Simulation summary

| Compound | Symmetry | Theory | Remark | Result |
|---|---|---|---|---|
| Fe2Ni7Zn2 | P-1 | r2SCAN | - | net moment 9.6 μB/formula unit |
| FeNiPt | C2 | r2SCAN | - | net moment 4.16 μB/formula unit |
| PuAl2 | Cmmm | r2SCAN | - | magnetic moment 0.00 μB/formula unit |
| CsNi20N4 | Cmmm | r2SCAN | the magnetic order is undecided | total magnetic moment 6.97 μB per formula unit |
| Cs4Te2Se3S | Pc | r²SCAN+rVV10 | - | total spin moment per formula unit 0.00 μB |
| HfPtAl | Pnma | r2SCAN | - | magnetic moment 0.00 μB/formula unit |
| Li3Mo4O5N3 | C2/m | r²SCANh | - | total spin moment per formula unit 0.00 μB |
| Zr2NiAs | P21/m | r2SCAN | - | magnetic moment per formula unit 0.00 μB |
| Ag18Bi5RhSe18 | P1 | r²SCAN+rVV10 | - | magnetic moment 0.00 μB/formula unit |
| MoSi2-type OsAl2 | - | r2SCAN | - | total magnetic moment 0.00 μB per formula unit |
| GaCrMoTe4 | R3m | r²SCAN+rVV10 | the magnetic order is undecided | total magnetic moment per formula unit 3.00 μB |
| ZnCl2 | I4/mcm | rev-vdW-DF2 | - | total spin moment 0.00 μB/formula unit |
| Mg2Pd2Sn | R-3m | r2SCAN | - | total magnetic moment 0.00 μB per formula unit |
| YNiSn | P-62m | r2SCAN | - | net moment 0.00 μB per formula unit |
| Mn4Hg2S5Se | P3m1 | PBEsol | another spin order may be lower | net magnetic moment per formula unit 19.86 μB |
| Mn3Zn2 | I4/mmm | r2SCAN | - | magnetic moment per formula unit 0.00 μB |